DFT results

With DFT (PBEsol), we obtain for Fe1 Ge1 Pt1 Rh1 (F-43m) (remark: another spin order may be lower) a net magnetic moment of 3.14 μB/formula unit.

Calculations on Au1 Ge1 Li2 (F-43m) with r²SCAN+rVV10 yield a net magnetic moment of 0.00 μB per formula unit.